DFT results

formula & symmetry & case & theory & result \\
\hline
CsLaNb2O7 & P4/mmm & electron transport & HSE06+SOC & highest power factor over relaxation time (300 K) 7.5 ×10¹⁰ W/(m K² s); highest power factor over relaxation time (600 K) 18 ×10¹⁰ W/(m K² s); highest power factor over relaxation time (900 K) 28 ×10¹⁰ W/(m K² s) \\
Ca2Ir2AlSi & P4mm & - & PBEsol & phonon-limited resistivity at 300 K 25.9 μΩ cm \\
Ga4N3P & Cm & - & PBEsol & volume 13.3 Å³/atom \\
Sc3Te (021) surface & Cmcm & Sc termination above ScTe & r2SCAN & surface energy 1.01 J/m2 \\
Ti4AlPN2 & P-6m2 & - & r2SCAN & unscreened plasma energy of free electrons 2.89 eV; least unscreened plasma energy over polarisations 2.83 eV; lowest plasmon 16.49 eV; sunlight absorbed by an opaque piece 44 %; daylight through a 10 nm film 19 %; width of hyperbolic range 0.00 eV \\
MgHfB4 & P6/mmm & - & PBEsol & net moment 0.00 μB/atom \\
NaCl-type LaS & - & - & r2SCAN & phonon energy below which half of the resistivity at 77 K lies 12 meV \\
ZnAl2Te3Se & P1 & hole carriers & r2SCAN+SOC & highest power factor over relaxation time (with a coefficient of at least 100 microvolt per K, 300 K) 8.0 ×10¹⁰ W/(m K² s) \\
tetragonal RbAlF4 (001) with an orthorhombic ScAlN2 (010) [wurtzite (10-10)] overlayer & - & - & r2SCAN+rVV10 & work of separation 0.38 J/m²; shortest distance across 2.77 Å; interface dipole 1.56 eV \\
MgMn2WO6 & P21/c & - & r2SCAN+U & distance to the next valence band of its spin 0.03 eV \\
RbKMg2P2 & P4mm & - & r2SCAN+rVV10 & volume 25.5 Å³/atom \\
Rb2Na2Sn2Sb2BrCl (11-20) surface & R3m & - & r2SCAN+rVV10 & surface energy 0.46 J/m2 \\
Ba7I2Cl12 & P-6 & - & r2SCAN+rVV10 & energy above hull 2 meV/atom; cohesive energy 4.54 eV/atom; density 4.20 g/cm³; formation energy with spin-orbit coupling -2.908 eV/atom \\
Y5Ge3 (10-11) surface & P63/mcm & - & r2SCAN & surface energy 1.35 J/m2 \\
KZn4P3 & R-3m & - & r2SCAN & bulk over shear modulus 1.57; longitudinal sound speed 5.05 km/s; transverse sound speed 2.96 km/s; mean sound speed 3.29 km/s; Debye temperature 361 K; minimum lattice thermal conductivity 0.83 W/(m K) \\
ThNiCuSi2 & I-4m2 & - & PBEsol & net moment 0.00 μB/atom \\